DFT-r2SCAN predicts that CsCuNpS3 (Cmcm) (remark: the magnetic order is undecided) has a total spin moment per formula unit of 3.0 μB.
DFT (LDA) gives tetragonal PdCo4Hf5 (P4/mmm, No. 123) (remark: other calculations of this phase find no net moment) a total spin moment per formula unit of 1.27 μB.
r2SCAN+D4 gives TeSe2 (C2) a total spin moment per formula unit of 0.00 μB.
DFT-PBE predicts that Hg3Ga2S2Cl8 (P-3m1) has a total spin moment per formula unit of 0.00 μB.
MS-B86bl gives tetragonal Mn2BaSb2 (I4/mmm, No. 139) (remark: not the ground state) a total spin moment per formula unit of 7.93 μB.
r2SCAN+rVV10 predicts that NiPO4 (Cmcm) has a total spin moment per formula unit of 1.00 μB.
DFT-r2SCAN predicts that trigonal Al7Na9O14 (P-3m1, No. 164) has a total spin moment per formula unit of 0.00 μB.
DFT-PBEsol predicts that triclinic Nb6MgO16 (P1, No. 1) has a total spin moment per formula unit of 0.00 μB.
PBEsol+SOC gives tetragonal FeMn2B2 (P4/mbm, No. 127) a total spin moment per formula unit of 4.44 μB.
DFT-PBEsol predicts that NbSe3 (P21/m) has a total spin moment per formula unit of 0.00 μB.
HSE06+D3(BJ) gives monoclinic VCl2 (C2/m, No. 12) a total spin moment per formula unit of 0.00 μB.
DFT-r2SCAN gives MnZn (Pm-3m) (remark: not the ground state) a total spin moment per formula unit of 3.56 μB.